Formula & Symmetry & System & Theory & Remark & Result \\
\hline
hexagonal Hf6PdSe2 & P-62m, no. 189 & - & DFT (r2SCAN) & - & Bader partial charge averaged over Hf sites 0.90 e; Bader partial charge averaged over Pd sites -2.09 e; Bader partial charge averaged over Se sites -1.65 e \\
monoclinic Mn2Ru5RhGa4 & Cm, no. 8 & - & hybrid DFT (HSE06) & not the ground state & calculated band-gap energy 0.00 eV \\
trigonal ordered Ba1.5Ca0.5SbO3 & P-3m1, no. 164 & - & DFT (r2SCAN) & - & magnitude of e²qQ/h at the Sb site 273 MHz; highest-frequency Sb NQR line 81.9 MHz; oxygen electric field gradient (Vzz) 6.59 ×10²¹ V/m²; asymmetry parameter η of the O EFG tensor 0.20; magnitude of e²qQ/h at the O site 4.08 MHz; highest-frequency O NQR line 1.21 MHz \\
orthorhombic Ta2Nb2Ru5 & Immm, no. 71 & - & hybrid DFT (HSE06) & - & average DOS within approximately ±0.2 eV of the Fermi level 0.620 states/eV per atom \\
monoclinic C7H6INO4S & P21/c, no. 14 & - & r2SCAN+rVV10 & - & H–O nearest-neighbor distance 0.97 Å; C–H nearest-neighbor distance 1.08 Å; C–O nearest-neighbor distance 1.22 Å; first-neighbor distance r(C–C) 1.38 Å; C–N nearest-neighbor distance 1.38 Å; O–S nearest-neighbor distance 1.44 Å \\
orthorhombic BiN2F5 & Immm, no. 71 & - & hybrid DFT (HSE06) & - & calculated smallest valence-to-conduction band separation at the same k-point 4.62 eV; calculated band gap including spin-orbit coupling 4.46 eV; calculated min. direct gap (incl. SOC) 4.67 eV \\
tetragonal ordered Mg0.75Cd0.25O & P4/mmm, no. 123 & - & hybrid DFT (HSE06) & - & calculated band-gap energy 2.87 eV \\
orthorhombic digallium pentatelluride (Ga2Te5) & Cmc21, no. 36 & vacancy on the tellurium sublattice (V_Te), 4a (0, 0.14, 0.57) & DD-RSH-CAM & further charges may be stable & trap level Et − Ev (2+/0) 0.08 eV; trap depth Ec − Et (2+/0) 1.20 eV; trap level Et − Ev (0/-) 1.04 eV; trap depth Ec − Et (0/-) 0.23 eV; trap level Et − Ev (-/2-) 1.28 eV; trap depth Ec − Et (-/2-) 0.00 eV \\
orthorhombic iron(III) selenide (Fe2Se3) & Cmc21, no. 36 & - & hybrid DFT (HSE06) & - & calculated band-gap energy 1.43 eV \\
monoclinic ZnAlF5 & C2/c, no. 15 & - & DFT (r2SCAN) & - & volume per atom 11.4 Å3/atom \\
tetragonal Pd9Ga2Sb & P4/mmm, no. 123 & - & DFT (r2SCAN) & - & mean Pd Bader volume 15.7 Å^3; mean Ga Bader volume 12.1 Å^3; mean Sb Bader volume 16.6 Å^3 \\
orthorhombic InGa2Y3N6 & Amm2, no. 38 & - & WC & doubtful: it includes the strain energy of another functional's geometry & E_form -1.01 eV per atom \\
half-Heusler ScNiSb & - & - & DFT-PBEsol & - & volume per atom 18.2 Å3/atom \\
rhombohedral ordered Cd0.5Zn0.5S0.75Se0.25 & R3m, no. 160 & (11-20) surface, 10.0 Å thick & SevenNet-0 (machine-learned potential) & - & γ_surf 0.34 J/m^2 \\
orthorhombic Pd5AuAl6 & Cmmm, no. 65 & - & DFT (r2SCAN) & - & λ at the reflectance dip 560 nm; dip reflectance 30 % \\
rhombohedral Cd3BeTe4 & R3m, no. 160 & - & SevenNet-l3i5 (machine-learned potential) & - & E_form -0.39 eV per atom \\
beta-bismuth oxide & - & hydrogen interstitial (H_i), at the allowed chemical potentials that minimize its formation energy & r2SCAN with HSE06 band edges & - & energy of defect formation with the Fermi level at the gap centre -0.46 eV \\
orthorhombic Ag5SbS4 & Cmc21, no. 36 & - & r2SCAN + spin-orbit coupling & The undoped crystal's own electrons and holes change the coefficient by 10 μV/K or more up to 10¹⁸ per cm³ at 900 K, and the second set's often at heavier doping and lower temperature too. Those values hang on the gap, and on giving electrons and holes the same relaxation time. r2SCAN usually makes a gap too narrow. HSE06 gives these bands a gap of 1.54 eV & σaa/τ at zero doping and T = 600 K 0.00052 ×10¹⁸ per Ω m s; σaa/τ at zero doping and T = 900 K 0.022 ×10¹⁸ per Ω m s; undoped electrical conductivity over relaxation time along the b axis at 600 K 0.00025 ×10¹⁸ per Ω m s; undoped electrical conductivity over relaxation time along the b axis at 900 K 0.012 ×10¹⁸ per Ω m s; relaxation-time-normalized electrical conductivity of the undoped crystal parallel to the c axis at 600 K 0.00044 ×10¹⁸ per Ω m s; relaxation-time-normalized electrical conductivity of the undoped crystal parallel to the c axis at 900 K 0.019 ×10¹⁸ per Ω m s \\
tetragonal AgZn2GaSe4 & I-42m, no. 121 & substitutional lithium impurity at the zinc site (Li_Zn), at the allowed chemical potentials that minimize its formation energy & r2SCAN with HSE06 band edges & - & defect formation energy of the 0 charge state for EF at the valence band edge 0.92 eV; defect formation energy of the -1 charge state for EF at the valence band edge 0.98 eV \\
rhombohedral Rb2PbW3O12 & R-3m, no. 166 & - & DFT (r2SCAN) & - & calculated band-gap energy 2.88 eV \\
NiAl2O4 & Imma & Ni 2p core level, reference: NiAl, in space group 221 & DFT (r2SCAN) & - & initial-state term of the binding energy shift ΔEB 0.05 eV \\
orthorhombic Mg2(PO4)Cl & Pna21, no. 33 & - & DFT (r2SCAN) & - & powder SHG coefficient 0.18 pm/V; largest nonlinear optical coefficient d with fundamental and second harmonic polarised in the same direction 0.28 pm/V; Miller δ 0.040 pm/V \\
triclinic SrPt2O4 & P-1, no. 2 & - & DFT (r2SCAN) & - & single-crystal elastic constant C24 8.5 GPa; single-crystal elastic constant C25 0.7 GPa; single-crystal elastic constant C26 3.5 GPa; single-crystal elastic constant C34 30.2 GPa; single-crystal elastic constant C35 -7.6 GPa; single-crystal elastic constant C36 6.0 GPa \\
orthorhombic nickel germanide & Pnma, no. 62 & dilute Sc impurity & DFT (r2SCAN) & it replaces Ge; with a chemical potential of -0.23 eV for the replaced atom & heat of solution with respect to the pure elemental solute -0.68 eV \\